DFT results

Formula & Symmetry & Method & Result \\
\hline
CoAu2In2 & P3m1 & PET-OMat-S (machine-learned potential) & elastic stiffness coefficient c$_{44}$ 32.89 GPa; isotropic Poisson ratio (VRH) 0.381; longitudinal sound speed in the polycrystalline material 3.152 km/s; aggregate shear-wave velocity V$_S$ 1.384 km/s; elastic Debye temperature θ$_D$ 172.4 K \\
Zr$_4$C$_2$SbS & P$\bar{6}$m2, hexagonal & DFT-PBEsol & elastic stiffness coefficient c$_{44}$ 124.4 GPa; isotropic Poisson ratio (VRH) 0.277; longitudinal sound speed in the polycrystalline material 6.290 km/s; aggregate shear-wave velocity V$_S$ 3.491 km/s; elastic Debye temperature θ$_D$ 457.1 K \\
Sc2InY2N5 & I4mm & PET-OMAD-S (machine-learned potential) & elastic stiffness coefficient c$_{44}$ 113.9 GPa; isotropic Poisson ratio (VRH) 0.226; longitudinal sound speed in the polycrystalline material 7.389 km/s; aggregate shear-wave velocity V$_S$ 4.394 km/s; elastic Debye temperature θ$_D$ 619.8 K \\
TiMnSb & P4/nmm, tetragonal & SevenNet-l3i5 (machine-learned potential) & elastic stiffness coefficient c$_{44}$ 9.63 GPa; isotropic Poisson ratio (VRH) 0.405 \\